According to DFT (r2SCAN), argyrodite Li$_6$O(PO$_4$)Br has a field gradient Vzz (Li) of 0.30 ×10²¹ V/m², a field gradient's asymmetry (Li) of 0.79, a quadrupole coupling size (Li) of 0.288 MHz, a highest NQR line (Li) of 0.158 MHz, a field gradient Vzz (P) of 0.00 ×10²¹ V/m² and a field gradient Vzz (Br) of 0.00 ×10²¹ V/m².
According to DFT (r2SCAN), Cs$_2$Mg(SeO$_4$)$_2$·6H$_2$O Tutton's salt has a field gradient Vzz (Cs) of 3.96 ×10²¹ V/m², a field gradient's asymmetry (Cs) of 0.21, a quadrupole coupling size (Cs) of 0.328 MHz, a highest NQR line (Cs) of 0.070 MHz, a field gradient Vzz (Mg) of -0.81 ×10²¹ V/m² and a field gradient's asymmetry (Mg) of 0.55.
According to DFT (r2SCAN), BaFeIrP$_2$ (I$\bar{4}$m2, No. 119) has a field gradient Vzz (P) of 2.15 ×10²¹ V/m² and a field gradient's asymmetry (P) of 0.21.
According to r2SCAN+rVV10, Cs2NaLiSe2 (Ibam) has a field gradient Vzz (Cs) of 2.56 ×10²¹ V/m², a field gradient's asymmetry (Cs) of 0.77, a quadrupole coupling size (Cs) of 0.212 MHz, a highest NQR line (Cs) of 0.043 MHz, a field gradient Vzz (Na) of 0.78 ×10²¹ V/m² and a field gradient's asymmetry (Na) of 0.57.
At the DFT (r2SCAN) level, AcThPt$_2$ (R$\bar{3}$m, No. 166) shows a field gradient Vzz (Ac) of -5.21 ×10²¹ V/m², a field gradient's asymmetry (Ac) of 0.00, a field gradient Vzz (Th) of 3.98 ×10²¹ V/m², a field gradient's asymmetry (Th) of 0.00, a quadrupole coupling size (Th) of 299 MHz and a highest NQR line (Th) of 89.7 MHz.
According to DFT (r2SCAN), PrCo(CN)$_6$ (P6$_3$/mmc, No. 194) has a field gradient Vzz (N) of -5.47 ×10²¹ V/m², a field gradient's asymmetry (N) of 0.01, a quadrupole coupling size (N) of 2.70 MHz and a highest NQR line (N) of 2.03 MHz.
According to DFT (r2SCAN), La$_2$Y$_2$Co (C2/m, No. 12) has a field gradient Vzz (Co) of 2.06 ×10²¹ V/m², a field gradient's asymmetry (Co) of 0.98, a quadrupole coupling size (Co) of 20.9 MHz and a highest NQR line (Co) of 4.01 MHz.
According to DFT (r2SCAN), SrIrCu3 (Cmcm) has a field gradient Vzz (Sr) of -7.49 ×10²¹ V/m², a field gradient's asymmetry (Sr) of 0.31, a quadrupole coupling size (Sr) of 55.2 MHz and a highest NQR line (Sr) of 9.13 MHz.
According to DFT (r2SCAN), La$_2$CoRh$_4$P$_3$ (P$\bar{4}$m2, No. 115) has a field gradient Vzz (La) of -0.88 ×10²¹ V/m², a field gradient's asymmetry (La) of 0.29, a quadrupole coupling size (La) of 4.37 MHz, a highest NQR line (La) of 0.928 MHz, a field gradient Vzz (Co) of -4.25 ×10²¹ V/m² and a field gradient's asymmetry (Co) of 0.00.
At the DFT (r2SCAN) level, RaMnH$_9$ (P6$_3$/mmc, No. 194) shows a field gradient Vzz (Ra) of -7.12 ×10²¹ V/m², a field gradient's asymmetry (Ra) of 0.00, a field gradient Vzz (Mn) of 0.51 ×10²¹ V/m², a field gradient's asymmetry (Mn) of 0.00, a quadrupole coupling size (Mn) of 4.11 MHz and a highest NQR line (Mn) of 1.23 MHz.
According to DFT (r2SCAN), VB (Pnma) has a field gradient Vzz (V) of 0.83 ×10²¹ V/m², a field gradient's asymmetry (V) of 0.34, a quadrupole coupling size (V) of 1.05 MHz, a highest NQR line (V) of 0.222 MHz, a field gradient Vzz (B) of -0.19 ×10²¹ V/m² and a field gradient's asymmetry (B) of 0.55.
According to DFT (r2SCAN), Sc3NiZn (Cmcm) has a field gradient Vzz (Ni) of 0.70 ×10²¹ V/m², a field gradient's asymmetry (Ni) of 0.25, a quadrupole coupling size (Ni) of 2.76 MHz, a highest NQR line (Ni) of 1.39 MHz, a field gradient Vzz (Zn) of -1.11 ×10²¹ V/m² and a field gradient's asymmetry (Zn) of 0.02.
According to DFT (r2SCAN), Co$_2$PdGa$_3$ (P4/mmm, No. 123) has a field gradient Vzz (Co) of 0.59 ×10²¹ V/m², a field gradient's asymmetry (Co) of 0.00, a quadrupole coupling size (Co) of 6.02 MHz, a highest NQR line (Co) of 1.29 MHz, a field gradient Vzz (Pd) of 0.66 ×10²¹ V/m² and a field gradient's asymmetry (Pd) of 0.00.
At the DFT (r2SCAN) level, LaY(PO$_4$)$_2$ (P$\bar{3}$m1, No. 164) shows a field gradient Vzz (La) of -19.9 ×10²¹ V/m², a field gradient's asymmetry (La) of 0.00, a quadrupole coupling size (La) of 99.3 MHz, a highest NQR line (La) of 21.3 MHz, a field gradient Vzz (Y) of -12.6 ×10²¹ V/m² and a field gradient's asymmetry (Y) of 0.00.
According to DFT (r2SCAN), ScIrAu$_2$ (P4/mmm, No. 123) has a field gradient Vzz (Sc) of 2.20 ×10²¹ V/m², a field gradient's asymmetry (Sc) of 0.00, a quadrupole coupling size (Sc) of 11.7 MHz and a highest NQR line (Sc) of 2.51 MHz.
At the DFT (r2SCAN) level, MnRh$_4$ZnGa$_2$ (P4/mmm, No. 123) shows a field gradient Vzz (Mn) of 0.15 ×10²¹ V/m², a field gradient's asymmetry (Mn) of 0.14, a quadrupole coupling size (Mn) of 1.23 MHz, a highest NQR line (Mn) of 0.367 MHz, a field gradient Vzz (Rh) of 0.75 ×10²¹ V/m² and a field gradient's asymmetry (Rh) of 0.82.
At the r2SCAN+rVV10 level, C$_{12}$H$_{34}$N$_2$Nd$_2$O$_{26}$P$_4$ (P$\bar{1}$, No. 2) shows a field gradient Vzz (N) of -3.28 ×10²¹ V/m², a field gradient's asymmetry (N) of 0.31, a quadrupole coupling size (N) of 1.62 MHz and a highest NQR line (N) of 1.34 MHz.
According to DFT (r2SCAN), Zr3Cu2Zn7 (R-3m) has a field gradient Vzz (Cu) of -1.94 ×10²¹ V/m², a field gradient's asymmetry (Cu) of 0.00, a quadrupole coupling size (Cu) of 10.3 MHz and a highest NQR line (Cu) of 5.17 MHz.
At the DFT (r2SCAN) level, YCoP (P63/mmc) shows a field gradient Vzz (Co) of 3.53 ×10²¹ V/m², a field gradient's asymmetry (Co) of 0.00, a quadrupole coupling size (Co) of 35.9 MHz, a highest NQR line (Co) of 7.69 MHz, a field gradient Vzz (P) of 1.95 ×10²¹ V/m² and a field gradient's asymmetry (P) of 0.00.
At the DFT (r2SCAN) level, Ba$_3$SnTa$_2$O$_9$ (P$\bar{3}$m1, No. 164) shows a field gradient Vzz (Sn) of -2.87 ×10²¹ V/m², a field gradient's asymmetry (Sn) of 0.00, a field gradient Vzz (Ta) of 8.22 ×10²¹ V/m², a field gradient's asymmetry (Ta) of 0.00, a quadrupole coupling size (Ta) of 630 MHz and a highest NQR line (Ta) of 135 MHz.
At the DFT (r2SCAN) level, CaCu$_2$GaGe (Imm2, No. 44) shows a field gradient Vzz (Ca) of 1.32 ×10²¹ V/m², a field gradient's asymmetry (Ca) of 0.24, a quadrupole coupling size (Ca) of 1.30 MHz, a highest NQR line (Ca) of 0.277 MHz, a field gradient Vzz (Ga) of 1.73 ×10²¹ V/m² and a field gradient's asymmetry (Ga) of 0.81.
According to r2SCAN+rVV10, Tl$_3$AgI$_5$ (P$\bar{6}$2c, No. 190) has a field gradient Vzz (Ag) of 1.24 ×10²¹ V/m² and a field gradient's asymmetry (Ag) of 0.00.
According to DFT (r2SCAN), Sr$_2$Ni$_5$B$_4$ (C2/m, No. 12) has a field gradient Vzz (Sr) of -3.57 ×10²¹ V/m², a field gradient's asymmetry (Sr) of 0.36, a quadrupole coupling size (Sr) of 26.3 MHz and a highest NQR line (Sr) of 4.34 MHz.
At the r2SCAN+U level, Rb$_2$NaFeO$_3$ (Cmme, No. 67) shows a field gradient Vzz (Na) of -0.78 ×10²¹ V/m², a field gradient's asymmetry (Na) of 0.24, a quadrupole coupling size (Na) of 1.97 MHz, a highest NQR line (Na) of 0.994 MHz, a field gradient Vzz (Fe) of -4.78 ×10²¹ V/m² and a field gradient's asymmetry (Fe) of 0.50.
At the r2SCAN+rVV10 level, C$_7$H$_5$NSSe (P2$_1$/c, No. 14) shows a field gradient Vzz (N) of -5.37 ×10²¹ V/m², a field gradient's asymmetry (N) of 0.50, a quadrupole coupling size (N) of 2.65 MHz, a highest NQR line (N) of 2.32 MHz, a field gradient Vzz (Se) of 51.5 ×10²¹ V/m² and a field gradient's asymmetry (Se) of 0.44.
According to DFT (r2SCAN), La3Rh2Ge7 (Cmmm) has a field gradient Vzz (Rh) of -2.74 ×10²¹ V/m² and a field gradient's asymmetry (Rh) of 0.13.
According to DFT (r2SCAN), Ca$_2$CuAu$_3$Ga$_4$ (P$\bar{4}$m2, No. 115) has a field gradient Vzz (Ca) of 1.06 ×10²¹ V/m², a field gradient's asymmetry (Ca) of 0.03, a quadrupole coupling size (Ca) of 1.05 MHz, a highest NQR line (Ca) of 0.224 MHz, a field gradient Vzz (Cu) of 1.04 ×10²¹ V/m² and a field gradient's asymmetry (Cu) of 0.00.
According to DFT (r2SCAN), CaZn(SO$_4$)$_2$ (C2/m, No. 12) has a field gradient Vzz (Ca) of -3.23 ×10²¹ V/m², a field gradient's asymmetry (Ca) of 0.51, a quadrupole coupling size (Ca) of 3.19 MHz, a highest NQR line (Ca) of 0.664 MHz, a field gradient Vzz (Zn) of -3.89 ×10²¹ V/m² and a field gradient's asymmetry (Zn) of 0.05.
According to DFT (r2SCAN), CaCoSi$_2$ (P2$_1$/m, No. 11) has a field gradient Vzz (Ca) of 0.79 ×10²¹ V/m², a field gradient's asymmetry (Ca) of 0.45, a quadrupole coupling size (Ca) of 0.777 MHz, a highest NQR line (Ca) of 0.163 MHz, a field gradient Vzz (Co) of 3.70 ×10²¹ V/m² and a field gradient's asymmetry (Co) of 0.98.
According to r2SCAN+U, CoSO$_4$ (cobalt(II) sulfate) (I$\bar{4}$, No. 82) has a field gradient Vzz (Co) of 2.42 ×10²¹ V/m², a field gradient's asymmetry (Co) of 0.00, a quadrupole coupling size (Co) of 24.6 MHz, a highest NQR line (Co) of 5.27 MHz, a field gradient Vzz (S) of -0.37 ×10²¹ V/m² and a field gradient's asymmetry (S) of 0.00.
At the r2SCAN+rVV10 level, C$_6$H$_5$NO$_7$PbS (P$\bar{1}$, No. 2) shows a field gradient Vzz (N) of -2.46 ×10²¹ V/m², a field gradient's asymmetry (N) of 0.40, a quadrupole coupling size (N) of 1.22 MHz, a highest NQR line (N) of 1.04 MHz, a field gradient Vzz (Pb) of 13.0 ×10²¹ V/m² and a field gradient's asymmetry (Pb) of 0.13.
At the r2SCAN+rVV10 level, NbOI$_2$ (niobium oxide diiodide) (C2, No. 5) shows a field gradient Vzz (Nb) of -18.8 ×10²¹ V/m², a field gradient's asymmetry (Nb) of 0.16, a quadrupole coupling size (Nb) of 145 MHz, a highest NQR line (Nb) of 24.1 MHz, a field gradient Vzz (O) of -2.52 ×10²¹ V/m² and a field gradient's asymmetry (O) of 0.03.